amorphous TiO2, Ru on Ti's site, mean over sites by hybrid DFT (HSE06) (remark: this method missed its lab check; a learned potential made the glass) => vertical level above valence band (charge 0 to +1) 1.22 eV, vertical level below conduction band (charge 0 to +1) 3.02 eV, vertical level above valence band (charge 0 to -1) 3.52 eV, vertical level below conduction band (charge 0 to -1) 0.72 eV, vertical level above valence band (charge -1 to 0) 1.92 eV, vertical level below conduction band (charge -1 to 0) 2.33 eV
amorphous silicon-nitrogen-oxygen (40 at.% Si, 40 at.% N and 20 at.% O), Fe at an interstitial site, mean across sites by hybrid DFT (HSE06) (remark: this method missed its lab check in oxides; a learned potential made the glass) => vertical level above valence band (charge +2 to +1) 2.74 eV, vertical level below conduction band (charge +2 to +1) 1.95 eV, vertical level above valence band (charge +1 to 0) 3.68 eV, vertical level below conduction band (charge +1 to 0) 0.97 eV, vertical level above valence band (charge 0 to +1) 0.76 eV, vertical level below conduction band (charge 0 to +1) 3.92 eV
amorphous aluminum-oxygen (40 at.% Al and 60 at.% O), O interstitial, mean across sites by hybrid DFT (HSE06) (remark: this method missed its lab check; a learned potential made the glass; only 3 of 6 sites gave a value) => vertical level above valence band (charge -2 to -1) 0.37 eV, vertical level below conduction band (charge -2 to -1) 5.05 eV
amorphous indium-gallium-zinc-oxygen (14.3 at.% In, 14.3 at.% Ga, 14.3 at.% Zn and 57.1 at.% O), Tl substitutional on Ga, mean across sites by hybrid DFT (HSE06) (remark: this method missed its lab check; a learned potential made the glass) => vertical level above valence band (charge +1 to 0) 1.80 eV, vertical level below conduction band (charge +1 to 0) 0.94 eV, vertical level above valence band (charge -1 to 0) 1.67 eV, vertical level below conduction band (charge -1 to 0) 1.06 eV, vertical level above valence band (charge -2 to -1) 1.23 eV, vertical level below conduction band (charge -2 to -1) 1.46 eV